First-principles data

1. MoSi2-type Al2Fe: DFT (LDA) unit cell volume 72.96 Å³, number of atoms in the cell 6, volume per atom 12.16 Å³
2. TaPt8 (I4/mmm): EAM (force field) conventional cell volume (Z = 2) 276.5 Å³, volume per atom 15.36 Å³
3. AsSc2Se (#194): DFT-r2SCAN unit cell volume 165.0 Å³, number of atoms in the cell 8
4. Li4O4Si (#63): rigid-ion Morse (force field) unit cell volume (36 atoms) 332.3 Å³, volume per atom 9.231 Å³
5. WMo2S2Se4 (P3m1): r²SCAN+D3(BJ) unit cell volume (Z = 1) 181.4 Å³
6. AlN4ScY2 (#166): DFT-r2SCAN cell volume (hexagonal axes, 24 atoms) 293.6 Å³
7. Ag3Au4 (#139): DFT-HSE06 cell volume V 246.5 Å³, number of atoms in the cell 14
8. CoIrSi (#129): DFT-PBEsol unit cell volume (6 atoms) 72.67 Å³
9. Ga7N2P5 (#160): r²SCAN+D4 unit-cell volume (hexagonal axes, 42 atoms) 731.0 Å³
10. valentinite (O3Sb2): r²SCAN+U+rVV10 volume of the conventional unit cell (Z = 4) 325.8 Å³
11. Au4Sc3Sn4 (#71): DFT-r2SCAN unit-cell volume (Z = 2) 477.6 Å³, volume per atom 21.71 Å³
12. CoMoTaTi (#216): DFT-PBEsol cell volume V 231.8 Å³, number of formula units Z 4
13. AgNbRu2 (#225): SevenNet-l3i5 (machine-learned potential) cell volume (Z = 4) 256.5 Å³
14. CoFeSn2 (#10): DFT-r2SCAN unit cell volume (Z = 3) 212.3 Å³
15. GeNi2Pd2Si (#99): MACE-MPA-0 (machine-learned potential) unit cell volume 80.38 Å³, number of formula units Z 1, volume per atom 13.40 Å³
16. Co3FeO6 (R3): DFT-PBE cell volume V (hexagonal axes, 30 atoms) 261.3 Å³
17. AlMn4Tl (#65): DFT-r2SCAN unit cell volume 155.0 Å³, number of formula units Z 2, volume per atom 12.91 Å³
18. Al2Ti5N3 (R-3m): DFT-r2SCAN volume of the unit cell (hexagonal axes) 370.2 Å³, number of formula units Z 3
19. Hg3Rh8Sc6 (#123): DFT-r2SCAN volume of the unit cell (34 atoms) 586.8 Å³
20. BaZrSi3O9 (P-6c2): DFT-PBE unit cell volume 412.7 Å³, number of formula units Z 2
21. AgBaSe3Y (#63): DFT-PBE cell volume 659.3 Å³, number of formula units Z 4
22. Zr3NbPd4Ga4 (Cm): DFT-PBEsol unit-cell volume (24 atoms) 390.3 Å³
23. Hf6Zn7 (#166): DFT-r2SCAN unit cell volume (hexagonal axes, Z = 3) 673.9 Å³
24. CuPbRhTi (#216): DFT (LDA) volume of the unit cell 245.8 Å³, number of formula units Z 4